- hexagonal Ni₃MgLi₂O₈ (P6₃mc, no. 186): r2SCAN unit cell volume (28 atoms) 257.0 Å³
- La2NiSiSe6 (P4/mmm): r2SCAN conventional cell volume (10 atoms) 226.5 Å³
- orthorhombic ScB₃N₄ (Imm2, no. 44): rev-vdW-DF2 cell volume V (16 atoms) 166.7 Å³, volume per atom 10.42 Å³
- trigonal LaGeTaO₆ (P3̄1c, no. 163): PBEsol volume of the unit cell 236.4 Å³, number of atoms in the cell 18, volume per atom 13.13 Å³
- spinel Cr₂HgSe₄: SCAN unit cell volume (56 atoms) 1255 Å³
- monoclinic Ag₂Sb₂O₇ (C2/m, no. 12): PBEsol cell volume V (Z = 2) 327.1 Å³, volume per atom 14.87 Å³
- cubic SrSe (Fm3̄m, no. 225): r2SCAN unit-cell volume 246.8 Å³, number of formula units Z 4
- MgO (P42/mnm): MACE-MPA-0 (machine-learned potential) unit cell volume 101.6 Å³, number of formula units Z 4